Simulation summary

Crystal & Space group & Method & Result \\
\hline
TiZr2HfO8 & I-42m & SevenNet-0+D3(BJ) (machine-learned potential) & cell volume V 265.1 Å³; number of atoms in the cell 24 \\
B1 GaP & - & PBEsol & volume of the unit cell 131.8 Å³; number of atoms in the cell 8 \\